Computed values

## Y2Ti2O5Se2 (space group I4/mmm), at 600 K
DFT-r2SCAN results
median speed (heat carriers along the best direction): 2.4 km/s
median lifetime (heat carriers along the best direction): 1.7 ps